DFT results

BeCd2STe2 [No. 119] | PET-OMAD-S (machine-learned potential) | unit cell volume (12 atoms) 320.3 Å³
FeAs2S4 [No. 62] | DFT-r2SCAN | cell volume (Z = 4) 585.8 Å³ | volume per atom 20.92 Å³
Zr2Ti3Si4 [No. 14] | DFT-r2SCAN | unit cell volume 292.3 Å³ | number of formula units Z 2 | volume per atom 16.24 Å³
Al3P2N [Cmc21] | PET-OMat-S (machine-learned potential) | unit cell volume 398.9 Å³ | number of atoms in the cell 24 | volume per atom 16.62 Å³